Calculated properties

a-SiO1.45N0.36 deposited on Ga2AsP / r²SCAN (remark: a learned potential made the glass; this method failed its lab check) / gate insulator density ρ_ins: 2.407 g/cm^3 / ε_∞ of the gate dielectric: 2.474
FeMnAs4 in P2/m / r²SCAN / modulus of rigidity (G): 79.7 GPa / Young's modulus E: 189 GPa / Poisson ratio (ν): 0.19 / theoretical density: 6.84 g/cm^3 / bulk modulus −V(∂P/∂V): 96.1 GPa / A^U: 0.90
MoZn3O6 in R3, +1% biaxial strain parallel to (0001) / GGA-PBEsol / lowest optical phonon frequency at Γ (imaginary shown as negative): 66.80 cm⁻¹ / direction-averaged optical dielectric constant: 6.149 / directionally averaged long-wavelength refractive index: 2.480 / birefringence Δn (n_e − n_o): -0.127
Mo6Nb5Sc in Immm / r²SCAN / bandwidth of hyperbolic dispersion: 0.00 eV / average imaginary part of the interband relative permittivity (800–2500 nm): 55
Co2Zr2Sc in P4/mbm / r²SCAN (remark: metallic, and in good metals electrons carry most of the heat) / bulk/shear modulus ratio: 4.15 / longitudinal elastic wave velocity (v_l): 4.69 km/s / transverse wave speed c_T: 2.00 km/s / mean sound velocity v_m: 2.26 km/s / Debye temperature: 258 K / minimum lattice thermal conductivity: 0.71 W/m·K
MoTa2N3 in R32, +1% strain applied along the [0001] axis / GGA-PBEsol / atomic volume: 10 A^3/atom
BaY2O2F6 in C2/m / r2SCAN+rVV10 / magnetic moment per atom: 0.0 μB/atom
AlSc2N3 in P-3m1, (0001)-plane biaxial strain: -1.5%, cell clamped out of plane / GGA-PBEsol / total energy per atom referenced to zero strain: 8.688 meV/atom / mean in-plane stress σ_∥ (positive = tensile): -9.264 GPa
(11-20) RhTeS2 surface in R-3m, thickness t = 7.1 Å / GGA-PBEsol / surface energy: 0.7 J m-2
Al3PtFe2 in P4/mmm / r²SCAN / binding energy per atom relative to free atoms (SOC included): 4.64 eV/atom
Y3CoC4 in C2/m / HSEsol / atomic volume: 14 A^3/atom
Zn8Ir3 in C2/m / r²SCAN / elastic stiffness constant C11: 212 GPa / elastic stiffness constant C12: 135 GPa / elastic stiffness constant C13: 105 GPa / elastic stiffness constant C22: 214 GPa / elastic stiffness constant C23: 154 GPa / elastic stiffness constant C33: 215 GPa
(110) Al4Cu surface in I4/mmm, thickness t = 6.0 Å / EAM (force field) / surface energy: 1.1 J m-2
ordered Hg0.5Cd0.5O in C2/m, Cl_O / r2SCAN with HSE06 band edges (remark: further charges may be stable; The perfect crystal gains by a distortion that a defect or a carrier set off in another calculation, so it is probably unstable at 0 K, and these numbers are for the undistorted form) / transition level ε(+/0) measured from the VBM: 1.79 eV
Sc4BiSi2O4 in I4/mmm / r²SCAN / formation energy from the elements: -2.5 eV/atom
Sc2Ba3O6 in I4/mmm / GW (G0W0@r2SCAN) / theoretical E_g^dir: 3.80 eV / spectral weight of the quasiparticle peak at the VBM: 0.75 / QP weight at the CBM: 0.83 / theoretical band gap with SOC: 3.80 eV / theoretical SOC-corrected minimum direct gap: 3.80 eV
AuBa2P in R3m / LDA (remark: doubtful: it includes the strain energy of another functional's geometry) / formation energy from the elements: -0.8 eV/atom
Fm-3m Ag(100) on Pca21 PtGeSe(010) / r2SCAN+rVV10 (remark: this method failed a lab check: work of separation) / work of interfacial separation: 1.32 J m-2
ZrNiBa2S5 in Cmc21 / r2SCAN+rVV10 / electron effective mass m_e* along the a direction: 0.29 m₀ / electron effective mass along c: 1.1 m₀ / electron effective mass along the b axis: 3.2 m₀
La3As2O7Br in P42/mnm / r2SCAN shifted to the HSE06 gap / threshold energy for direct absorption of 1 per micrometer: 4.68 eV / theoretical absorption onset energy minus bandgap: 0.42 eV / threshold energy for direct absorption of 10 per micrometer: 4.96 eV / α_direct at λ = 589 nm: 0.00 per μm / ideal solar cell efficiency η (thickness L = 0.5 μm, direct absorption): 0.0 %
ordered ZnSe0.5S0.5 in P-4m2 / r²SCAN / modulus of rigidity (G): 32.7 GPa / Young's modulus E: 85.1 GPa / Poisson ratio (ν): 0.30 / theoretical density: 4.76 g/cm^3 / bulk modulus −V(∂P/∂V): 71.5 GPa / A^U: 0.83
Ni3Sb4 in C2/m, at 7.5 gigapascals / HSE06 / theoretical electronic band gap: 0.0 eV
RuNa3F7 in Cm / HSE06 (remark: doubtful: it includes the strain energy of another functional's geometry) / formation energy from the elements: -2.5 eV/atom
ordered CuGa0.5Al0.5Se2 in I-4 / HSE06 / lowest optical phonon frequency at Γ (imaginary shown as negative): 63.68 cm⁻¹